Cu$_{2}$CaO$_{4}$ [I4$_{1}$/a, #88], carriers: electrons, per-atom: 0.05
functional: PBEsol
superconducting temperature with 0.05 electrons per atom: 0.0 K
superconducting temperature by anisotropic theory with 0.05 electrons per atom: 0.0 K
electron-phonon coupling λ with 0.05 electrons per atom: 0.11
logarithmic mean energy of the phonons that couple with 0.05 electrons per atom: 33.1 meV